Crystal; Symmetry; Case; Method; Median MFP of heat-carrying phonons [nm]; Median speed of heat-carrying phonons [km s⁻¹]; Median relaxation time τ of the heat carriers [ps]
monoclinic BaSnTe₂; P2₁/c, No. 14; temperature: 300 K; r2SCAN+rVV10; 5.8; 1.2; 5.9